{"formula": "CsCu2Cl3", "sg": "Cmcm", "xc": "r²SCAN+rVV10", "effective mass of holes in the c direction [mₑ]": 7.2, "a-axis hole effective mass [mₑ]": 25, "m_h* (∥ b) [mₑ]": 44}